GGA-PBEsol gives K$_{6}$OSe$_{2}$ [P$\bar{3}$m1, no. 164] a formation energy of -1.07 eV per atom. r²SCAN predicts that the magnesium gallium tin nitride MgGa$_{2}$SnN$_{4}$ [Pmn2$_{1}$, no. 31] has a formation energy of -0.56 eV per atom. DFT-LDA predicts that ilmenite-type MnNiO$_{3}$ [R$\bar{3}$, no. 148] (remark: doubtful: it includes the strain energy of another functional's geometry) has a formation energy of -1.62 eV per atom. HSE gives the lanthanum indium silicide LaInSi [P6$_{3}$/mmc, no. 194] a formation energy of -0.59 eV per atom. r²SCAN gives the rhodium telluride Rh$_{3}$Te$_{4}$ [C2/m, no. 12] a formation energy of -0.43 eV per atom. r²SCAN gives CsF$_{5}$RbSb [Cmcm, no. 63] a formation energy of -2.83 eV per atom. r²SCAN predicts that Al$_{2}$LiPS$_{2}$ [Cmc2$_{1}$, no. 36] has a formation energy of -1.22 eV per atom. r2SCAN+rVV10 gives C$_{14}$H$_{12}$CaN$_{2}$O$_{10}$ [P$\bar{1}$, no. 2] a formation energy of -0.54 eV per atom. WC gives Mg$_{4}$Y$_{6}$AlZn intermetallic [P2/m, no. 10] (1/1 superlattice) (remark: doubtful: it includes the strain energy of another functional's geometry) a formation energy of -0.19 eV per atom. WC predicts that W2NbRu2Cu [P4mm] (remark: doubtful: it includes the strain energy of another functional's geometry) has a formation energy of 0.11 eV per atom. GGA-PBEsol gives ClO$_{8}$Pb$_{2}$Se$_{2}$V [P2$_{1}$, no. 4] a formation energy of -1.39 eV per atom. r²SCAN predicts that NbW2 [I4/mmm] has a formation energy of -0.06 eV per atom. r2SCAN+rVV10 predicts that the lithium thallium magnesium bromide Li$_{3}$Tl$_{3}$MgBr$_{8}$ [R$\bar{3}$m, no. 166] has a formation energy of -1.38 eV per atom. r2SCAN+U gives the titanium vanadium oxide TiVO$_{3}$ [Pnma, no. 62] a formation energy of -2.76 eV per atom. r²SCAN gives AlAs$_{4}$In$_{4}$P [Imm2, no. 44] a formation energy of -0.43 eV per atom. r²SCAN gives NaO$_{14}$P$_{4}$Ru$_{2}$ [P$\bar{1}$, no. 2] a formation energy of -2.02 eV per atom. r²SCAN predicts that Ag$_{2}$AlBS$_{4}$ [I$\bar{4}$, no. 82] has a formation energy of -0.61 eV per atom. r²SCAN predicts that the gallium sulfide Ga$_{7}$S$_{10}$ [R32, no. 155] has a formation energy of -0.80 eV per atom. PET-OMAD-S (machine-learned potential) gives CdPb$_{2}$SeSn$_{2}$Te$_{4}$ [Amm2, no. 38] a formation energy of -0.33 eV per atom. optB88-vdW predicts that the barium calcium nitride Ba$_{2}$CaN$_{2}$ [I4/mmm, no. 139] (remark: doubtful: it includes the strain energy of another functional's geometry) has a formation energy of -0.49 eV per atom. r2SCAN+rVV10 gives Mg$_{9}$N$_{2}$Sb$_{2}$Si [P$\bar{3}$m1, no. 164] a formation energy of -0.56 eV per atom. r²SCAN predicts that Mg3Ir2P2 [C2/m] has a formation energy of -0.47 eV per atom. r²SCAN predicts that Ti2Mo5 [R-3m] has a formation energy of -0.13 eV per atom. SevenNet-l3i5 (machine-learned potential) gives SeTaTe$_{3}$ [Ama2, no. 40] a formation energy of -0.36 eV per atom. vdW-DF-cx predicts that Al$_{4}$S$_{5}$Te [P1, no. 1] (remark: doubtful: it includes the strain energy of another functional's geometry) has a formation energy of -1.01 eV per atom. r²SCAN gives Tb2ReB6 [Pbam] a formation energy of -0.68 eV per atom. MS0 predicts that the niobium vanadium boride Nb$_{4}$VB$_{6}$ [Cmmm, no. 65] (remark: doubtful: it includes the strain energy of another functional's geometry) has a formation energy of -0.70 eV per atom. r²SCAN predicts that the barium iridium oxide BaIrO$_{4}$ [P$\bar{1}$, no. 2] has a formation energy of -1.58 eV per atom. r²SCAN predicts that AsCaMoO$_{6}$ [P312, no. 149] has a formation energy of -2.13 eV per atom. r²SCAN predicts that CSeTiZr [P$\bar{3}$m1, no. 164] has a formation energy of -1.28 eV per atom. r2SCAN+U+rVV10 predicts that the indium chromium bromide InCrBr$_{7}$ [P6$_{3}$/mmc, no. 194] has a formation energy of -0.56 eV per atom. r²SCAN predicts that the titanium oxide Ti$_{6}$O [P$\bar{3}$1c, no. 163] has a formation energy of -0.89 eV per atom.